First-principles data

compound; symmetry; case; method; remark; result; observed
monoclinic AgBSe2; C2/m; -; r2SCAN+rVV10; -; "electron mass within layers 0.31 m_e; electron density of states mass 0.49 m_e; effective density of conduction states at 300 K 8.5e+18 per cm³; distance to the next conduction band 1.34 eV; hole mass 0.69 m_e; hole mass within layers 0.70 m_e"; -
Nb4InSnC2; P-6m2; -; DFT (PBEsol); -; bulk modulus 172 GPa; -
RhZn2In; I4/mmm; -; r2SCAN meta-GGA; -; "electrons per atom (filled shells, In 5p) 2.7; band centre from the Fermi level (filled shells, In 5p) -4.22 eV"; -
hexagonal SrIn2P2; P6_3/mmc; at T = 300 K; r2SCAN+rVV10; -; "cubic forces at classical thermal displacements percent of harmonic 18; four phonon percent of heat carrying phonons scattering 7; tunnelling percent of conductivity 1"; -
triclinic BiMn(BO3)2; P-1; -; r2SCAN+U and HSE06; -; highest polar longitudinal frequency 1386 cm-1; -
Zr2GaSb3; P-4m2; +3.6% shear strain between [100] and [001]; HISS+SOC; -; "density of states within about 0.2 eV of the Fermi level 0.294 states/eV per atom; energy relative to the unstrained cell 6.645 meV/atom; shear stress 2.415 GPa"; -
tetragonal MgCdZn2S4; P-42m; -1% (001) biaxial strain; r2SCAN meta-GGA; -; volume 21.5 Å³/atom; -
monoclinic NaSnF2Br (010) surface; P2_1/m; 8.1 Å thin film; HSE06 hybrid DFT; doubtful: it includes the strain energy of another functional's geometry; surface energy 0.15 J/m2; -
HfZrTiNi2Pd2As4; Pm; -; r2SCAN meta-GGA; -; "electrons per atom (filled shells, Ni 3d) 8.9; band centre from the Fermi level (filled shells, Ni 3d) -2.38 eV; electrons per atom (filled shells, Pd 4d) 9.2; band centre from the Fermi level (filled shells, Pd 4d) -3.78 eV; electrons per atom (filled shells, As 4s) 1.6; band centre from the Fermi level (filled shells, As 4s) -12.16 eV"; -
D03 Fe3Ga; -; -; r2SCAN+SOC; -; theoretical band gap 0.00 eV; -
Mg4GeSi; P4/mmm; -; r2SCAN meta-GGA; -; "quadrupole coupling size (Ge) 1.09 MHz; highest NQR line (Ge) 0.182 MHz; field gradient Vzz (Si) -0.083 ×10²¹ V/m²; field gradient's asymmetry (Si) 0.00"; -
rhombohedral La8Bi4SbTe3; R-3m; -; r2SCAN+rVV10; -; "states at the Fermi level per eV per atom of its element (La 5d) 0.62; states at the Fermi level per eV per atom of its element (La 4f) 0.11; states at the Fermi level per eV per atom of its element (Bi 6s) 0.002; states at the Fermi level per eV per atom of its element (Bi 6p) 0.092; states at the Fermi level per eV per atom of its element (Sb 5s) 0.003; states at the Fermi level per eV per atom of its element (Sb 5p) 0.082"; -
trigonal Sc2S3 (discandium trisulfide); P-3m1; at T = 600 K; r2SCAN+rVV10; -; "lattice thermal conductivity (a) 4.5 W/(m K); lattice thermal conductivity (b) 4.5 W/(m K); lattice thermal conductivity (c) 0.95 W/(m K)"; -
monoclinic Bi2Te3 (dibismuth tritelluride); C2; -; HSE12; -; electron effective mass 0.12 m_e; Bi2Te3 (tetradymite, R-3m): electron mass 0.58 m_e (density-of-states)
hexagonal Y2Al; P6_3/mmc; -; r2SCAN meta-GGA; -; "interband ε2 (3 eV) 13; interband ε2 (5 eV) 5.5"; -
cubic NbGe; P2_13; -; r2SCAN meta-GGA; -; "shear modulus 84 GPa; Young's modulus 216 GPa"; -